Calculated properties

According to r2SCAN+rVV10, from the optical spectrum, K3W2O7 (potassium tungsten oxide) (I4/mmm) has an intraband plasma energy ħω_p of 2.69 eV.
At the r2SCAN+rVV10, from the optical spectrum level, LaTiN2 (lanthanum titanium nitride) (P4/nmm) shows an intraband plasma energy ħω_p of 3.69 eV.
At the r2SCAN, from the optical spectrum level, Sc3Bi2Se (P-3m1) shows an intraband plasma energy ħω_p of 3.06 eV.
At the r2SCAN, from the optical spectrum level, V6Cr5Al (Immm) shows an intraband plasma energy ħω_p of 3.49 eV.